First-principles data

With r2SCAN+rVV10 shifted to the HSE06 gap, we obtain for tetragonal Cs2PtCl4F2 (space group I4/mmm) an index of refraction at 589 nm for light polarized perpendicular to the c-axis of 1.91 and an index of refraction for c-polarized light (589 nm) of 1.71.

With r2SCAN+rVV10 shifted to the HSE06 gap, we obtain for hexagonal GeI2 (space group P63mc) an index of refraction at 589 nm for light polarized perpendicular to the c-axis of 3.18 and an index of refraction for c-polarized light (589 nm) of 2.95.